First-principles data

Compound & Symmetry & Theory & Result \\
\hline
CsCl-type NiSi & - & r²SCAN & interband ε2 (0.5 eV) 24; interband ε2 (0.75 eV) 36; interband ε2 (1 eV) 52; interband ε2 (1.25 eV) 48; interband ε2 (1.5 eV) 39; interband ε2 (2 eV) 19 \\
CeTa₃O₉ & C2/m & r²SCAN+U shifted to the HSE06 gap & refractive index at long wavelengths 2.15; electronic permittivity 4.64; refractive index at 589 nm 2.21; birefringence at long wavelengths 0.097; birefringence at 589 nm 0.105; onset of direct absorption at 1 per μm 2.83 eV \\
Ta₂B/GaN(0001) & - & r²SCAN & interface energy 0.93 J/m² \\
Fe₂P₂O₇ & P-1 & r²SCAN+U shifted to the HSE06 gap & refractive index at long wavelengths 1.73; electronic permittivity 2.98; refractive index at 589 nm 1.74; birefringence at long wavelengths 0.030; birefringence at 589 nm 0.033; Abbe number 55 \\